With r2SCAN+D3(BJ), we obtain for a two-dimensional structure of monoclinic Bi<sub>3</sub>SbS<sub>2</sub>Te<sub>4</sub> [Cm] (1 layer) a cleavage energy of 0.32 J/m^2. Calculations on a two-dimensional structure of 3R graphite (carbon) (4 layers) with DFT-LDA yield a cleavage energy of 0.15 J/m^2. With rev-vdW-DF2, we obtain for a two-dimensional structure of trigonal beryllium chloride [P-3m1] (2 layers) a cleavage energy of 0.27 J/m^2. Calculations on a two-dimensional structure of trigonal SnSSe [P3m1] (2 layers) with DFT-LDA yield a cleavage energy of 0.23 J/m^2. Calculations on a two-dimensional structure of monoclinic In<sub>6</sub>Te<sub>2</sub>Se<sub>3</sub>S [Cm] (1 layer) with PBE+D3(BJ) yield a cleavage energy of 0.30 J/m^2. Calculations on a two-dimensional structure of 4H-cadmium iodide (2 layers) with PBE+D3(BJ) yield a cleavage energy of 0.23 J/m^2. With MACE-MPA-0+D3(BJ) (machine-learned potential), we obtain for a sheet of WMo2S6 [Cm] (1 layer) a cleavage energy of 0.52 J/m^2. Calculations on a two-dimensional structure of rhombohedral Bi<sub>2</sub>Te<sub>2</sub>S [R-3m] (3 layers) with MACE-MPA-0+D3(BJ) (machine-learned potential) yield a cleavage energy of 0.42 J/m^2. Calculations on a two-dimensional structure of orthorhombic ordered W<sub>0.5</sub>Mo<sub>0.5</sub>O<sub>3</sub> [Amm2] (1 layer) with rev-vdW-DF2 yield a cleavage energy of 0.29 J/m^2. With r2SCAN+D3(BJ), we obtain for a two-dimensional structure of trigonal nickel gallium sulfide [P-3m1] (2 layers) (remark: not the ground state) a cleavage energy of 0.29 J/m^2. With PBE+D3(BJ), we obtain for a two-dimensional structure of monoclinic ordered SnS<sub>0.5</sub>Se<sub>1.5</sub> [Pm] (2 layers) a cleavage energy of 0.36 J/m^2. Calculations on a two-dimensional structure of monoclinic thorium tritelluride [P2<sub>1</sub>/m] (1 layer) with r2SCAN+D3(BJ) yield a cleavage energy of 0.30 J/m^2. With DFT-LDA, we obtain for a two-dimensional structure of monoclinic ZrSnS<sub>4</sub> [P2/m] (1 layer) a cleavage energy of 0.27 J/m^2. With PBE+D3(BJ), we obtain for a two-dimensional structure of rhombohedral zinc thiogallate [R-3m] (2 layers) a cleavage energy of 0.30 J/m^2. Calculations on a two-dimensional structure of monoclinic ordered Hf<sub>0.5</sub>Zr<sub>0.5</sub>Se<sub>2</sub> [C2/m] (2 layers) with PET-OMat-S+D3(BJ) (machine-learned potential) yield a cleavage energy of 0.46 J/m^2. With PBE+D3(BJ), we obtain for a two-dimensional structure of 1T-titanium diselenide [P-3m1] (3 layers) a cleavage energy of 0.60 J/m^2.